Simulation summary

Q: What does r2SCAN+rVV10 give for lacunar spinel Nb4GaS8?
A: The total magnetic moment per formula unit is 0.00 μB.

Q: What does r2SCAN give for cubic ZnNaRb2F6 (space group #225)?
A: The total magnetic moment per formula unit is 1.0 μB.

Task: estimate the r2SCAN result for monoclinic TiSrSiO5 (space group #15).
Answer: total magnetic moment per formula unit 0.00 μB

Q: What does revPBE give for orthorhombic NbV2TiO8 (space group #65) (remark: another spin order may be lower)?
A: The total magnetic moment per formula unit is 2.99 μB.

Q: What does r2SCAN+U give for orthorhombic Pd3CuO6 (space group #65)?
A: The total magnetic moment per formula unit is 0.00 μB.

Q: What does r2SCAN give for cubic GaSm3N (space group #221) (remark: 4f moments left out)?
A: The total magnetic moment per formula unit is 0.00 μB.

Task: estimate the r2SCAN result for tetragonal Ir2TiLi (space group #139).
Answer: total magnetic moment per formula unit 0.00 μB

Task: estimate the r2SCAN+rVV10 result for monoclinic Be2Mg3Te5 (space group #4).
Answer: total magnetic moment per formula unit 0.00 μB

Q: What does r2SCAN+rVV10 give for rhombohedral Th2Rb3Cl9 (space group #167)?
A: The total magnetic moment per formula unit is 0.00 μB.

Q: What does LDA give for cubic TiSrLiH6 (space group #216) (remark: another spin order may be lower)?
A: The total magnetic moment per formula unit is 1.00 μB.

Q: What does HSE06+D3 give for trigonal CdSb4Te7 (space group #164)?
A: The total magnetic moment per formula unit is 0.00 μB.

Task: estimate the r2SCAN result for monoclinic Ti16Na7O32 (space group #6) (remark: the magnetic order is undecided).
Answer: total magnetic moment per formula unit 7.00 μB

Q: What does LAK give for Na2MnGe2Se6 (space group I4/mcm) (remark: in its own antiferromagnetic order)?
A: The total magnetic moment per formula unit is 0.00 μB.

Q: What does r2SCAN+U give for tetragonal ScMnKF6 (space group #129) (remark: the magnetic order is undecided)?
A: The total magnetic moment per formula unit is 5.00 μB.

Q: What does r2SCAN+SOC give for CrCdInF6 (space group P312) (remark: another spin order may be lower)?
A: The total magnetic moment per formula unit is 3.00 μB.

Task: estimate the r2SCAN result for β-Bi2Pd.
Answer: total magnetic moment per formula unit 0.00 μB

Task: estimate the r2SCAN result for tetragonal KLiN6 (space group #140).
Answer: total magnetic moment per formula unit 0.00 μB

Task: estimate the r2SCAN+rVV10 result for Si2O3(SO3) (space group C2/m).
Answer: total magnetic moment per formula unit 0.00 μB

Task: estimate the HSE06 result for Li2HgGeTe4 (space group I-4).
Answer: total magnetic moment per formula unit 0.00 μB

Task: estimate the r2SCAN result for tetragonal SrHBr (space group #129).
Answer: total magnetic moment per formula unit 0.00 μB

Q: What does HSEsol give for rhombohedral InTmTe2 (space group #166) (remark: another spin order may be lower)?
A: The total magnetic moment per formula unit is 1.93 μB.

Task: estimate the r2SCAN result for hexagonal PbPt2Sc (space group #194).
Answer: total magnetic moment per formula unit 0.00 μB

Q: What does r2SCAN give for kagome Fe3Sn2 (space group R-3m)?
A: The total magnetic moment per formula unit is 7.43 μB.

Task: estimate the SCAN result for tetragonal MnNd2N2 (space group #139) (remark: 4f moments left out).
Answer: total magnetic moment per formula unit 0.00 μB